Simulation summary

When Au8In2Bi in P-1 is calculated with DFT (r2SCAN), the resistivity times mean free path along worst axis is 23.3 ×10⁻¹⁶ Ω m². When Y2Ir4AlGe3 in P-4m2 is calculated with DFT (r2SCAN), the resistivity times mean free path along worst axis is 21.5 ×10⁻¹⁶ Ω m².